DFT results

Pb(SeO3)2 [P21/c] by r2SCAN + SOC → intrinsic conductivity per unit relaxation time (σ/τ) along the best-conducting principal axis at T = 900 K 0.00012 ×10¹⁸ per Ω m s, second-highest principal conductivity over scattering time at 900 K without doping 9.1e-05 ×10¹⁸ per Ω m s
ReTe2 [P-1], electrons by HSE06 + SOC → Seebeck coefficient at 900 K and a carrier concentration of 1e+18 cm⁻³ 87 μV/K, Seebeck coefficient at 900 K and a carrier concentration of 1e+19 cm⁻³ -426 μV/K, Seebeck coefficient at 900 K and a carrier concentration of 1e+20 cm⁻³ -330 μV/K, Seebeck coefficient at 900 K and a carrier concentration of 1e+21 cm⁻³ -142 μV/K
La2Zn3Ga4Al [P-4m2] by DFT (r2SCAN) → volume 19.6 Å³ per atom
Ca2AlO3Br [P4/nmm], site: Ca2 by r2SCAN+U ΔSCF → Stokes shift of Ce(III) luminescence 0.15 eV
MgO [Fm-3m] by DSH → calculated E_g 8.28 eV; vs measured: band gap = 7.8 eV (magnesia)
Nb2Fe3Zn [P63/mmc] by DFT (r2SCAN) → zz component of the Nb electric-field-gradient tensor in its principal axis system 0.69 ×10²¹ V/m², Nb-site field-gradient asymmetry parameter 0.00, magnitude of C_Q(Nb) 5.35 MHz, highest Nb NQR frequency 0.891 MHz, zz component of the Fe electric-field-gradient tensor in its principal axis system -4.39 ×10²¹ V/m², Fe-site field-gradient asymmetry parameter 0.28
BaAgScS3 [Pnma], Ba vacancy by r2SCAN with HSE06 band edges → transition level ε(0/-1) measured from the VBM 0.04 eV, transition level ε(0/-1) measured down from the CBM 1.85 eV, transition level ε(-1/-2) measured from the VBM 0.14 eV, transition level ε(-1/-2) measured down from the CBM 1.74 eV
MnPd2 [Pnma] by DFT (r2SCAN) → plasma frequency ω_p 3.76 eV, square root of the mean-square Fermi velocity 6.45 ×10⁵ m/s, λ × ρ_0 23.6 ×10⁻¹⁶ Ω m², minimum plasma energy ħω_p 3.17 eV, highest plasma frequency ω_p in any direction 4.49 eV, ρ × λ (best axis) 16.5 ×10⁻¹⁶ Ω m²
3C-SiC [F-43m], C on Si's site by hybrid DFT (HSE06) (remark: shallow levels aren't counted) → stable charge state for all Fermi levels in the gap 0 e
Nb4AlC3 (0001) [P6_3/mmc] on top of AgGaSe2 (110) [I-42d] by r2SCAN+rVV10 (remark: this method failed a lab check: work of separation) → ideal work of separation (W_sep) 2.61 J m-2
SrNiRuP2 [I-4m2] by hybrid DFT (HSE06) → largest absolute integrated magnetization in any Ni atomic sphere 0.48 μB, largest absolute integrated magnetization in any Ru atomic sphere 0.21 μB
BaAuGa2Sn [I4mm] by DFT (r2SCAN) → E_f -0.59 eV per atom
C2H6OS [P2_1/c] by r2SCAN+rVV10 shifted to the HSE06 gap → RI at 589 nm (19° from the c axis) 1.58, refractive index at 589 nm for light polarized along b 1.65, index of refraction at 14° to the a-axis for a wavelength of 589 nm 1.69
Ga4TiO8 (20-1) surface [C2/m], top layer O, then Ga, from the bulk band edges by hybrid DFT (HSE06) → surface electron affinity χ 5.63 eV
PbFCl-type barium fluorochloride by r2SCAN shifted to the HSE06 gap → n(E ⊥ c) at 589 nm 1.70, refractive index for 589 nm light polarised parallel to the c-axis 1.69; vs measured: refractive index = 1.64 (at 589 nm, in the basal plane, 298 K), refractive index = 1.633 (at 589 nm, along c, 298 K)
CdAlSbSe [R3m] by DFT (r2SCAN) → E_f -0.55 eV per atom
amorphous Ge13Se87 by r2SCAN+rVV10 (remark: a learned potential made the glass) → average Born dynamical charge of germanium 2.33 e, average Born dynamical charge of selenium -0.35 e
Ag3PSe4 [C2], temperature: 600, doping: 21 by a constant relaxation time in r2SCAN with spin-orbit coupling → thermoelectric power for 10²¹ electrons/cm³ at 600 K assuming a constant relaxation time -83 μV/K, CRTA Seebeck coefficient α at a p-type doping level of 10²¹ cm⁻³ and 600 K 164 μV/K
La2RuAu [P2/m] by DFT (r2SCAN) → reflectance at 450 nm 54 %, reflectance at 550 nm 57 %, reflectance at 633 nm 59 %, reflectance at 650 nm 59 %
SrPrIO6 [P-31c] by DFT (r2SCAN) → electron effective mass in the ab plane 0.69 mₑ, electron effective mass along [001] 0.79 mₑ
ZnSnAs2 (110) [I-42d]/Ba2BiSbO6 (11-20) [R-3] junction by r2SCAN+rVV10 with HSE06 band edges → valence band offset ΔE_v (positive if lower in Ba2BiSbO6) 1.34 eV
NaCl (sodium chloride) by diffusion Monte Carlo on cohesion (with LDA's fixed nodes) → E_coh (DMC) 3.33 eV per atom; vs measured: cohesive energy = 3.2 eV per atom
V10Mo (100) surface [C2/m], 10.6 Å film by DFT-PBEsol → calculated E_g 0.00 eV
Ca3Rh4Ga4 [I-43m] by DFT (r2SCAN) → volume-normalised absorption cross-section of a small spherical particle in water over 400–700 nm 24 μm²/μm³, volume-normalised absorption cross-section of a small spherical particle in water over 700–1350 nm 6.0 μm²/μm³